formula, symmetry, method, remark, result
BeHg3Te4, "I-42m, tetragonal", GAM, -, volume of the unit cell (Z = 2) 556.6 Å³
Ba2CaTaO6, "C2/m, monoclinic", DFT (PBEsol), -, conventional cell volume 301.6 Å³; number of atoms in the cell 20
BeTe, F-43m, r2SCAN+rVV10, -, cell volume V 179.3 Å³; number of atoms in the cell 8; volume per atom 22.41 Å³
Ti2CS2, I4/mmm, PBE+D3(BJ), -, unit cell volume 165.7 Å³; number of formula units Z 2; volume per atom 16.57 Å³
BiCrS3, "Cmcm, orthorhombic", DFT (PBE), -, unit-cell volume 400.6 Å³; number of formula units Z 4; volume per atom 20.03 Å³
hcp Cd, -, HSEsol, -, volume of the conventional unit cell 41.92 Å³; number of atoms in the cell 2
C2H5N4Cl, "P21, monoclinic", r2SCAN+rVV10, -, cell volume (Z = 2) 259.0 Å³; volume per atom 10.79 Å³
ordered PbSnSeS0.5Te0.5, "Pmm2, orthorhombic", DFT (PBEsol), -, volume of the unit cell 222.7 Å³; number of atoms in the cell 8
SiBCP, "Pmm2, orthorhombic", r2SCAN+rVV10, -, volume of the conventional unit cell (Z = 7) 308.0 Å³
ScV2N2I, "P-6m2, hexagonal", PET-MAD-S 1.6 (machine-learned potential), -, cell volume V 84.35 Å³; number of atoms in the cell 6
EuCoGe3, "I4mm, tetragonal", MACE-MPA-0 (machine-learned potential), -, conventional cell volume (Z = 2) 186.0 Å³
rhombohedral FeF3, -, DFT (PBEsol), not the ground state, conventional cell volume (hexagonal axes) 304.2 Å³; number of formula units Z 6; volume per atom 12.68 Å³
GdIrC4, "Pbam, orthorhombic", PBE+U, -, unit cell volume (24 atoms) 328.8 Å³
Rb2Zr4O3N3, "P3m1, trigonal", r2SCAN meta-GGA, -, unit cell volume 171.2 Å³; number of atoms in the cell 12
Sr2ZnS3, "Pnma, orthorhombic", r2SCAN+rVV10, -, unit-cell volume 558.7 Å³; number of atoms in the cell 24; volume per atom 23.28 Å³
Mg2TiO3, "P-3m1, trigonal", r2SCAN meta-GGA, -, unit cell volume 57.00 Å³; number of formula units Z 1
CoNi2Si6, P-3m1, revPBE, -, volume of the unit cell 120.6 Å³; number of formula units Z 1
Ti2V2CN3, "Cmmm, orthorhombic", r2SCAN meta-GGA, -, unit cell volume (16 atoms) 146.8 Å³
Pt4CoNiCu8, P2/m, EAM (force field), -, unit cell volume (14 atoms) 171.8 Å³
YHBrI, "P63mc, hexagonal", PET-OMAD-S+D3(BJ) (machine-learned potential), -, unit-cell volume 177.5 Å³; number of atoms in the cell 8; volume per atom 22.18 Å³
Cs2InBr5, "P4/mmm, tetragonal", optB88-vdW, -, unit-cell volume (8 atoms) 326.7 Å³
MgZn2N2, "P-3m1, trigonal", PW91, -, unit-cell volume (Z = 1) 56.15 Å³
VGe2, "I4/mmm, tetragonal", DFT (PBEsol), -, volume of the conventional unit cell 85.62 Å³; number of atoms in the cell 6
Ir2Ga2Sn, "P-3m1, trigonal", r2SCAN meta-GGA, -, cell volume (Z = 1) 86.12 Å³
BaPd3Ge2, "P6/mmm, hexagonal", r2SCAN meta-GGA, -, volume of the unit cell 119.0 Å³; number of formula units Z 1
Mg4Pd7As6, "Im-3m, cubic", r2SCAN meta-GGA, -, volume of the unit cell (Z = 2) 569.5 Å³; volume per atom 16.75 Å³
Ca2Pb, "Pnma, orthorhombic", r2SCAN meta-GGA, doubtful: two programs disagree under PBEsol, volume of the unit cell (Z = 4) 392.3 Å³
ZrGeO4, "Pmma, orthorhombic", SevenNet-0 (machine-learned potential), -, unit cell volume (12 atoms) 155.4 Å³
InBi, "Pnnm, orthorhombic", r2SCAN+rVV10, -, cell volume (8 atoms) 285.8 Å³; volume per atom 35.73 Å³
stishovite (SiO2), P42/mnm, DFT (PBE), -, unit cell volume 48.05 Å³; number of atoms in the cell 6
CuPt-type InGaAs2, -, PET-OMat-S (machine-learned potential), -, cell volume (hexagonal axes) 321.3 Å³; number of formula units Z 3
TaW4MoP6, "P3m1, trigonal", PET-MAD-S 1.6 (machine-learned potential), -, unit cell volume (12 atoms) 199.2 Å³